compound; symmetry; system; method; computed band gap [eV]
Sr2H3B5O11; C2; -; HSE06; 7.38
LiMgH3; R3c; +2.25% shear strain between [11-20] and [1-100]; M08-SO; 7.66